monoclinic BaAs<sub>2</sub>P (C2/m) by AFQMC on cohesion (with the RPA's size correction) → AFQMC atomization energy per atom 3.58 eV per atom, correlation fraction of the cohesive energy (E<sub>coh</sub>^corr/E<sub>coh</sub>) 54.7 %
hexagonal ZnLiSb by AFQMC on cohesion (with the RPA's size correction) → AFQMC atomization energy per atom 2.34 eV per atom, correlation fraction of the cohesive energy (E<sub>coh</sub>^corr/E<sub>coh</sub>) 55 %
orthorhombic MgCaO<sub>2</sub> (Pmmn) by AFQMC on cohesion (with the RPA's size correction) → AFQMC atomization energy per atom 5.26 eV per atom, correlation fraction of the cohesive energy (E<sub>coh</sub>^corr/E<sub>coh</sub>) 33 %
GaGeAs (Imm2) by AFQMC on cohesion (with the RPA's size correction) → AFQMC atomization energy per atom 3.54 eV per atom, correlation fraction of the cohesive energy (E<sub>coh</sub>^corr/E<sub>coh</sub>) 49 %